{"compound": "double-layer InOCl", "method": "r²SCAN+rVV10", "remark": "this method failed a lab check: normal stiffness", "normal interface stiffness (Knn) [GPa/nm]": 33.7}
{"compound": "bilayer Nb3GeTe6", "method": "r²SCAN+rVV10", "normal interface stiffness (Knn) [GPa/nm]": 61.7, "interlayer shear stiffness [GPa/nm]": 16.9, "van der Waals gap (nucleus to nucleus) [angstrom]": 3.31}
{"compound": "bilayer Ga2SeS", "method": "r²SCAN+rVV10", "normal interface stiffness (Knn) [GPa/nm]": 45.4, "interlayer shear stiffness [GPa/nm]": 11.7, "van der Waals gap (nucleus to nucleus) [angstrom]": 3.340}